Task: estimate the r2SCAN meta-GGA result for beta-Al2TiO5 in Cmcm.
Answer: mass density at room temperature 3.68 g/cm^3, static-lattice bulk modulus 200 GPa, 0 K bulk modulus 193 GPa, 300 K bulk modulus 190 GPa, Cp at room temperature 136.8 J/(mol K) and specific heat (300 K) 0.754 J g⁻¹ K⁻¹
In the lab, it shows a density of 3.68 g/cm³ (theoretical full density) and a heat capacity of 130 J/(mol K) (ceramic, 298 K).